Q: What does r2SCAN+U give for Y2CuO4 (space group #64)?
A: The largest atomic moment is 0.57 μB, the magnetisation is 0.00 T and the lead of parallel spins over the best other order is -157 meV per magnetic atom.

Task: estimate the DFT (r2SCAN) result for V4ZnSi3 (space group #146).
Answer: largest atomic moment 0.75 μB, magnetisation 0.00 T, size of the spin polarisation at Fermi level 0.00 % and lead of parallel spins over the best other order -8 meV per magnetic atom

Task: estimate the r2SCAN+rVV10 result for Co8Pt3 (space group C2/m).
Answer: largest atomic moment 2.08 μB, magnetisation 1.44 T, size of the spin polarisation at Fermi level 71 % and lead of parallel spins over the best other order 66 meV per magnetic atom

Task: estimate the r2SCAN+U result for CoGaVO4 (space group #74).
Answer: largest atomic moment 2.50 μB, magnetisation 0.16 T and lead of parallel spins over the best other order -30 meV per magnetic atom

Task: estimate the r2SCAN+rVV10 result for Nb3Co4B7 (space group #63) (remark: the magnetic order is undecided).
Answer: largest atomic moment 0.45 μB, magnetisation 0.12 T, size of the spin polarisation at Fermi level 5 % and lead of parallel spins over the best other order 0.0 meV per magnetic atom

Q: What does DFT (r2SCAN) give for Ca5Ni16H19 (space group #123)?
A: The largest atomic moment is 0.86 μB, the magnetisation is 0.20 T, the size of the spin polarisation at Fermi level is 43 % and the lead of parallel spins over the best other order is 85 meV per magnetic atom.

Q: What does DFT (r2SCAN) give for Hf2FeAl3 (space group #212)?
A: The largest atomic moment is 2.17 μB, the magnetisation is 0.00 T, the size of the spin polarisation at Fermi level is 0.00 % and the lead of parallel spins over the best other order is -131.4 meV per magnetic atom.

Task: estimate the r2SCAN+U result for Mg24Ni7FeO32 (space group #221).
Answer: largest atomic moment 3.39 μB, magnetisation 0.04 T and lead of parallel spins over the best other order -133 meV per magnetic atom

Task: estimate the r2SCAN+U result for Lu2CuFeO6 (space group #14).
Answer: largest atomic moment 3.37 μB, magnetisation 0.32 T and lead of parallel spins over the best other order -53 meV per magnetic atom

Task: estimate the DFT (r2SCAN) result for DyFe4Be (space group #191) (remark: 4f moments left out).
Answer: largest atomic moment 2.66 μB, magnetisation 1.21 T, size of the spin polarisation at Fermi level 48 % and lead of parallel spins over the best other order 53 meV per magnetic atom

Q: What does r2SCAN+U give for Sr3TiRuO7 (space group I4mm) (remark: the magnetic order is undecided)?
A: The largest atomic moment is 1.10 μB, the magnetisation is 0.15 T, the size of the spin polarisation at Fermi level is 98 % and the lead of parallel spins over the best other order is 0.0 meV per magnetic atom.

Q: What does r2SCAN+U give for Fe4Sb2O9 (space group #150)?
A: The largest atomic moment is 3.96 μB, the magnetisation is 0.00 T and the lead of parallel spins over the best other order is -121 meV per magnetic atom.

Q: What does r2SCAN+rVV10 give for Ti3CTe (space group #129) (remark: the magnetic order is undecided)?
A: The largest atomic moment is 0.68 μB, the magnetisation is 0.18 T, the size of the spin polarisation at Fermi level is 4 % and the lead of parallel spins over the best other order is 3 meV per magnetic atom.

Task: estimate the DFT (r2SCAN) result for CrIrO4 (space group #109) (remark: the magnetic order is undecided).
Answer: largest atomic moment 2.01 μB, magnetisation 0.21 T, size of the spin polarisation at Fermi level 1 % and lead of parallel spins over the best other order 2 meV per magnetic atom

Task: estimate the DFT (r2SCAN) result for VFe4CoSi2 (space group R3m).
Answer: largest atomic moment 2.89 μB, magnetisation 0.00 T, size of the spin polarisation at Fermi level 0.00 % and lead of parallel spins over the best other order -19 meV per magnetic atom

Task: estimate the DFT (r2SCAN) result for Ca2Rh3Au (space group #166).
Answer: largest atomic moment 0.28 μB, magnetisation 0.00 T, size of the spin polarisation at Fermi level 0.00 % and lead of parallel spins over the best other order -4 meV per magnetic atom

Task: estimate the DFT (r2SCAN) result for ScZrTi2As2 (space group #107).
Answer: largest atomic moment 0.55 μB, magnetisation 0.00 T, size of the spin polarisation at Fermi level 0.00 % and lead of parallel spins over the best other order -26 meV per magnetic atom

Task: estimate the DFT (r2SCAN) result for Mn2Fe3Ga3 (space group Cm).
Answer: largest atomic moment 3.53 μB, magnetisation 0.00 T, size of the spin polarisation at Fermi level 0.00 % and lead of parallel spins over the best other order -19 meV per magnetic atom

Q: What does DFT (r2SCAN) give for Sr2Fe2As3P (space group #6)?
A: The largest atomic moment is 2.79 μB, the magnetisation is 0.00 T and the lead of parallel spins over the best other order is -267.3 meV per magnetic atom.

Q: What does DFT (r2SCAN) give for Cr2Cu5Ga3 (space group #129)?
A: The largest atomic moment is 3.30 μB and the lead of parallel spins over the best other order is -228 meV per magnetic atom.

Q: What does r2SCAN+U give for Fe3RhO6 (space group #33)?
A: The largest atomic moment is 3.83 μB, the magnetisation is 0.00 T and the lead of parallel spins over the best other order is -207 meV per magnetic atom.

Q: What does DFT (r2SCAN) give for Fe5B12N12Se2S3 (space group P1)?
A: The largest atomic moment is 3.03 μB, the magnetisation is 0.00 T and the lead of parallel spins over the best other order is -274.9 meV per magnetic atom.

Q: What does DFT (r2SCAN) give for Ba5Nb3O11 (space group P4/mmm) (remark: the magnetic order is undecided)?
A: The largest atomic moment is 0.08 μB, the magnetisation is 0.01 T, the size of the spin polarisation at Fermi level is 25 % and the lead of parallel spins over the best other order is 2 meV per magnetic atom.

Task: estimate the DFT (r2SCAN) result for CoPd8Se8 (space group P-4) (remark: the magnetic order is undecided).
Answer: largest atomic moment 2.18 μB, magnetisation 0.00 T, size of the spin polarisation at Fermi level 0.00 % and lead of parallel spins over the best other order -1.3 meV per magnetic atom